Simulation summary

Task: estimate the DFT (r2SCAN) result for La(CN<sub>2</sub>)F (#11).
Answer: electron mass (at 2° from a) 1.3 m_e, electron mass (along b) 1.4 m_e and electron mass (at 2° from the normal to the ab plane) 1.9 m_e

Q: What does DFT (r2SCAN) give for KNpGeO5 (C2/c)?
A: The electron mass (along c) is 4.6 m_e, the electron mass (normal to the bc plane) is 18 m_e and the electron mass (along b) is 49 m_e.

Task: estimate the DFT (r2SCAN) result for Ca<sub>3</sub>Al<sub>2</sub>P<sub>4</sub> (#15).
Answer: electron mass (at 4° from c) 0.55 m_e, electron mass (along b) 0.98 m_e and electron mass (at 4° from the normal to the bc plane) 1.5 m_e

In the lab, CaO (phase not stated) shows an electron mass of 0.68 m_e (700 to 800 K, polaron, Hall mobility).
Task: estimate the DFT (r2SCAN) result for CaO (Cmcm).
Answer: electron mass (along a) 0.42 m_e, electron mass (along b) 0.69 m_e and electron mass (along c) 0.70 m_e